DFT results

When a dilute Sn solute in hcp Al [P63/mmc] is calculated with DFT (r2SCAN) (remark: it replaces Al), the impurity solution energy relative to its pure element is 1.12 eV, the volume change is 11.6 Å³ per solute atom and the strongest solute–vacancy binding energy among neighboring sites is 0.26 eV.
When a dilute Ta impurity in tetragonal Hf<sub>3</sub>Te<sub>2</sub> [I4/mmm, #139] is calculated with r2SCAN+rVV10 (remark: it replaces Hf; with a chemical potential of -0.29 eV for the replaced atom), the impurity solution energy relative to its pure element is -0.02 eV.
When a dilute Cu impurity in chi-WCo<sub>3</sub> is calculated with DFT (r2SCAN) (remark: it replaces Co; with a chemical potential of 0.0 eV for the replaced atom), the impurity solution energy relative to its pure element is 0.40 eV.
When a dilute Zn impurity in V<sub>2</sub>AlC MAX phase [P6<sub>3</sub>/mmc, #194] is calculated with DFT (r2SCAN) (remark: it replaces Al; with a chemical potential of -0.67 eV for the replaced atom), the impurity solution energy relative to its pure element is -0.12 eV.
We ran DFT (r2SCAN) on a dilute Mn solute in TiCoAs [Pnma] (remark: it replaces Ti; with a chemical potential of -1.88 eV for the replaced atom) and found that its impurity solution energy relative to its pure element is -0.17 eV.
When a dilute Mg solute on Sc's site in ScB12 [Fm-3m] is calculated with DFT (r2SCAN) (remark: with a chemical potential of -2.95 eV for the replaced atom), the impurity solution energy relative to its pure element is -0.02 eV.
We ran DFT (r2SCAN) on a dilute Sn solute in In [I4/mmm] (remark: it replaces In) and found that its impurity solution energy relative to its pure element is 0.24 eV, its solution energy at the solubility limit is 0.24 eV, its volume change is 2.8 Å³ per solute atom and its strongest solute–vacancy binding energy among neighboring sites is 0.00 eV.
We ran DFT (r2SCAN) on a dilute Ga impurity in rhombohedral Ti<sub>5</sub>Al<sub>2</sub>C<sub>3</sub> [R-3m, #166] (remark: it replaces Al; with a chemical potential of -0.78 eV for the replaced atom) and found that its impurity solution energy relative to its pure element is -0.98 eV.